{"compound": "hexagonal LaGa2(10-12) contact to cubic Ge(100)", "method": "r2SCAN+rVV10 with HSE06 band edges", "remark": "this method failed a lab check: a barrier's change between two metals on one substrate", "Schottky barrier to the conduction band [eV]": 0.47, "Schottky barrier to the valence band [eV]": 0.20}
{"compound": "Hf5Sn3 contact on AlN(0001)", "method": "r2SCAN with HSE06 band edges", "remark": "this method failed its lab check", "Schottky barrier to the conduction band [eV]": 2.33, "Schottky barrier to the valence band [eV]": 3.28}
{"compound": "tetragonal Sn(101) contact to rhombohedral KPrO2(10-14), coincidence cell 3", "method": "r2SCAN+rVV10 with HSE06 band edges", "remark": "this method failed a lab check: a barrier's change between two metals on one substrate; 4f levels left out", "Schottky barrier to the conduction band [eV]": 2.33, "Schottky barrier to the valence band [eV]": 2.70}
{"compound": "hexagonal Cr2AlC(0001) contact to orthorhombic SrV2O6(100)", "method": "r2SCAN+rVV10 with HSE06 band edges", "remark": "this method failed a lab check: a barrier's change between two metals on one substrate", "Schottky barrier to the conduction band [eV]": 0.50, "Schottky barrier to the valence band [eV]": 3.71}
{"compound": "Rh2P contact on SiGe(100)", "method": "r2SCAN with HSE06 band edges", "remark": "this method failed its lab check", "Schottky barrier to the conduction band [eV]": 0.59, "Schottky barrier to the valence band [eV]": 0.44}
{"compound": "PdSi contact on Si(110), with segregated S", "method": "r2SCAN with HSE06 band edges", "remark": "this method failed its lab check", "Schottky barrier to the conduction band [eV]": 0.39, "Schottky barrier to the valence band [eV]": 0.73}
{"compound": "cubic ScPt(110) contact to tetragonal Zr3GeO8(101)", "method": "r2SCAN+rVV10 with HSE06 band edges", "remark": "this method failed a lab check: a barrier's change between two metals on one substrate", "Schottky barrier to the conduction band [eV]": 1.19, "Schottky barrier to the valence band [eV]": 4.53}
{"compound": "tetragonal Mo3B2(201) contact to cubic CoO(100)", "method": "r2SCAN+rVV10 with HSE06 band edges", "remark": "this method failed a lab check: a barrier's change between two metals on one substrate", "Schottky barrier to the conduction band [eV]": 2.06, "Schottky barrier to the valence band [eV]": 1.56}
{"compound": "hexagonal TaSi2(0001) contact to cubic RuS2(100)", "method": "r2SCAN+rVV10 with HSE06 band edges", "remark": "this method failed a lab check: a barrier's change between two metals on one substrate", "Schottky barrier to the conduction band [eV]": 0.07, "Schottky barrier to the valence band [eV]": 1.68}
{"compound": "YIn3 on BeTe(110)", "method": "r2SCAN with HSE06 band edges", "remark": "this method failed its lab check", "Schottky barrier to the conduction band [eV]": 1.63, "Schottky barrier to the valence band [eV]": 0.78}
{"compound": "Hf3Si2 on β-Ga2O3(001)", "method": "r2SCAN with HSE06 band edges", "remark": "this method failed its lab check", "Schottky barrier to the conduction band [eV]": -0.06, "Schottky barrier to the valence band [eV]": 4.24}
{"compound": "ScRu contact on Si(100)", "method": "r2SCAN with HSE06 band edges", "remark": "this method failed its lab check", "Schottky barrier to the conduction band [eV]": 0.26, "Schottky barrier to the valence band [eV]": 0.86}
{"compound": "Ir(111) on C(001) (diamond structure)", "method": "r2SCAN+rVV10 with HSE06 band edges", "Schottky barrier to the conduction band [eV]": 4.48}
{"compound": "Cu(001)/Ti-terminated tetragonal perovskite-type PbTiO3(100) interface", "method": "r2SCAN+rVV10 with HSE06 band edges", "Schottky barrier to the conduction band [eV]": 0.55}
{"compound": "Li contact on Si(111)", "method": "r2SCAN with HSE06 band edges", "Schottky barrier to the conduction band [eV]": 0.25, "Schottky barrier to the valence band [eV]": 0.87}
{"compound": "rutile RuO2(110) contact to stannite Cu2CdGeTe4(001)", "method": "r2SCAN+rVV10 with HSE06 band edges", "remark": "this method failed a lab check: a barrier's change between two metals on one substrate", "Schottky barrier to the conduction band [eV]": 0.14, "Schottky barrier to the valence band [eV]": 0.39}